1. La₂ScRh₃As₄ (P-4m2): r²SCAN energy above hull 105 meV/atom, cohesive energy 5.13 eV/atom, states at Fermi level 0.42 per eV per atom, unenhanced Sommerfeld coefficient 9.9 mJ/(mol K²), density 7.84 g/cm³
2. Co₃Al₄(11-20) surface (R3m), 5.4 Å thick film: PBEsol+DMFT electronic heat capacity coefficient γ 76.23 mJ/(mol K²)